Computed values

When CoHfOsZr [F4̄3m] is calculated with DFT-PBEsol, the net magnetic moment μ is 0.2 μB/atom.
We ran DFT-r2SCAN on B₄Ga₃O₁₂Pr [R32] (remark: 4f moments left out) and found that its net magnetic moment μ is 0.0 μB/atom.
When AlAs₂Ni₇Te₂ [I4/mmm] is calculated with DFT-r2SCAN, the mean atomic volume is 15 Å^3/atom.
When Nb₂O₈TiZn [P2] is calculated with DFT-r2SCAN (remark: signs depend on the cell's orientation), the e14 coefficient is 2.13 C/m², the e16 coefficient is -0.05 C/m², the e21 coefficient is 0.00 C/m², the e22 coefficient is 0.16 C/m², the e23 coefficient is 0.27 C/m² and the e25 coefficient is 0.78 C/m².
We ran DFT-r2SCAN on BaPtZn [P63/mmc] (+1% uniaxial strain along [11-20]) and found that its unit-cell parameter a is 4.424 Å, its c is 9.169 Å, its calculated density is 8.431 g/cc, its average nearest-neighbor distance ⟨dNN⟩ is 2.844 Å, its minimum distance from Pt to its nearest neighbors is 2.562 Å and its distance from Pt to its farthest first-shell neighbor is 2.567 Å.
When C₇H₆CuN₄ [Cmcm] is calculated with r2SCAN+rVV10, the rate of change of the band gap with pressure is 2.1 meV/GPa, the calculated V(dE_g/dV) is -0.05 eV, the calculated hydrostatic deformation potential of the lowest direct gap (dE/d ln V) is -0.05 eV, the volume scaling exponent of the magnetic moment is 0.04 and the bulk modulus is 21.6 GPa.
When Sc8Co2Ru [C2/m] is calculated with DFT-r2SCAN, the C44 is 21.1 GPa, the C55 is 28.2 GPa, the C66 is 26.2 GPa, the C15 is -1.9 GPa, the C25 is 4.5 GPa and the C35 is -7.5 GPa.
We ran DFT-r2SCAN on Mo₂TaZr [Fm3̄m] and found that its K0 is 196 GPa.
We ran r2SCAN+U on Cl₆KSrU [P3̄1c] and found that its net magnetization is 0.11 T.
We ran DFT-r2SCAN on Al₆O₁₁Sr₂ [Pnnm] and found that its convex hull distance ΔE_hull is 0.0 meV atom⁻¹, its crystal binding energy relative to isolated atoms is 6.30 eV/atom and its calculated density is 3.79 g/cc.
When Ga₃MnSc₄ [R3̄m] is calculated with r2SCAN + spin-orbit coupling, the magnetocrystalline anisotropy constant is -0.095 MJ/m³, the magnetic anisotropy energy (MAE) is -0.090 meV per magnetic atom and the spin magnetization μ₀M is 0.23 T.
When F-43m CuBr(110) on Fd-3m Si(110) is calculated with r2SCAN+rVV10 (remark: not checked against measurements), the valence band discontinuity ΔEv (positive if higher in CuBr) is -0.03 eV and the conduction band discontinuity ΔEc (positive if higher in CuBr) is 0.09 eV.
We ran r2SCAN shifted to the HSE06 gap on Ca₃P₆Sc₂U [C2/m] and found that its refractive index n (λ → ∞) is 3.47, its ion-clamped dielectric constant is 12.0, its refractive index n (λ = 589 nm) is 4.32, its double refraction at long wavelengths is 0.313, its 589 nm birefringence is 0.453 and its lowest photon energy with direct absorption coefficient α_dir ≥ 1 μm⁻¹ is 1.53 eV.
We ran r2SCAN with HSE06 band edges on Pt₂Ge on a Cd₂SeTe(001) substrate (remark: this method failed a lab check: a barrier's change between two contacts on one III–V crystal; this method failed a lab check: a barrier's change between two nitrides or other such compounds on Si or Ge) and found that its Ec − EF at the interface is 0.0818 eV and its EF − Ev at the interface is 1.01 eV.
We ran rMS-RPBEl on NbRu₂Zr [P4/mmm] and found that its density of electronic states g(E) within roughly 0.4 eV on either side of the Fermi level is 0.972 states/eV per atom.
We ran DFT-r2SCAN on AsCu₃S [P2₁/m] and found that its Cu 3d projected DOS at the Fermi level (states/eV per Cu atom) is 0.26, its As 4s projected DOS at the Fermi level (states/eV per As atom) is 0.017, its As 4p projected DOS at the Fermi level (states/eV per As atom) is 0.82 and its S 3p projected DOS at the Fermi level (states/eV per S atom) is 0.42.
We ran DFT-r2SCAN on PtTa₅W₄ [P4/mmm] and found that its DOS at EF with SOC is 0.56 per eV per atom and its E_coh (SOC) is 7.51 eV/atom.
We ran r2SCAN+rVV10 with HSE06 band edges on the SrNb₂O₆(010)/CaHBr(001) heterojunction and found that its valence band discontinuity ΔEv (positive if higher in SrNb₂O₆) is -0.521 eV and its conduction band discontinuity ΔEc (positive if higher in SrNb₂O₆) is -1.17 eV.
When Cl₅Li₂Pd [Cmcm] is calculated with r2SCAN+rVV10, the luminous transmittance of a 10 nm thick film is 69 %, the hyperbolic bandwidth is 1.85 eV and the mean imaginary dielectric constant ε₂ due to interband transitions at wavelengths of 800 to 2500 nm is 0.53.
When MoCrCoIr [Pmmm] is calculated with DFT-r2SCAN, the net magnetization is 0.14 T and the spin polarization P at the Fermi energy is 3 %.
We ran DFT-r2SCAN on V2RhIr [Amm2] and found that its N(EF) is 0.39 per eV per atom.
We ran dielectric-dependent PBE0 on a film of amorphous Ge₀.₅Nb₀.₅O₁.₃₇N₀.₅₉ on 4H-SiC (remark: a learned potential made the glass) and found that its calculated dielectric film band gap (Eg) is 3.86 eV.
When Hf3Fe8Zn [R3m] is calculated with DFT-r2SCAN, the magnitude of the Hf spin magnetic moment with spin-orbit coupling is 0.54 μ_B, the magnitude of the Fe spin magnetic moment with spin-orbit coupling is 2.44 μ_B and the total spin moment (SOC included) is 15.57 μB per formula unit.
When Ga3AlN4 [I-42m] (+2.4% biaxial strain in the (001) plane) is calculated with DD-RSH-CAM, the calculated E_gap is 3.8 eV. In experiments on Al0.25Ga0.75N (alloy), the optical gap is 4.2 eV (film, nanostructure, 10 K, approximate absorption edge, waveguide layer in GaN quantum dot heterostructure, photoluminescence excitation).
We ran DFT-r2SCAN on Ga₅Y [Cmmm] and found that its plasma frequency ωp is 6.43 eV, its rms Fermi velocity ⟨v_F²⟩^(1/2) is 9.00 ×10⁵ m/s, its resistivity–mean free path product (ρλ) is 12.0 ×10⁻¹⁶ Ω m², its smallest principal plasma frequency is 5.37 eV, its largest intraband plasma frequency is 6.96 eV and its product of resistivity and electron mean free path along the most favourable axis is 10.4 ×10⁻¹⁶ Ω m².
We ran GW (G₀W₀@HSE06) on strontium hexafluoroplumbate (SrPbF₆) [R3̄] and found that its calculated E_gap is 6.7 eV.
When diyttrium carbide (Y₂C) [Fd3̄m] is calculated with DFT-r2SCAN, the C11 is 95.1 GPa, the C12 is 51.6 GPa and the C44 is 53.8 GPa.
We ran r2SCAN+rVV10 on CsTe₆U [Pnma] and found that its occupied Te 5s band centre relative to the VBM is -10.98 eV, its number of electrons in occupied 5p states per Te atom is 4.2 and its occupied Te 5p band centre relative to the VBM is -2.56 eV.
We ran DFT (LDA) on the (0 1 0) facet of Ga₂NP [Cm] (7.0 Å film) and found that its E_vac − E_CBM is 4.4 eV.
We ran DFT-r2SCAN on MnRh₄Sn₃Sr₂ [P4̄m2] and found that its Mn–Rh nearest-neighbor distance is 2.62 Å, its Rh–Sn nearest-neighbor distance is 2.62 Å and its Sr–Sn nearest-neighbor distance is 3.41 Å.
We ran r2SCAN+rVV10 on the Ti₂AlC(0001)/RuAs₂(010) interface and found that its shortest nearest-neighbor distance across the interface is 2.56 Å and its interface dipole barrier is -0.0852 eV.
When Ag₂Al₇ [P3̄1m] is calculated with PET-OMat-S (machine-learned potential), the lowest optical-branch frequency at the BZ center (negative for an imaginary mode) is 65.08 cm⁻¹.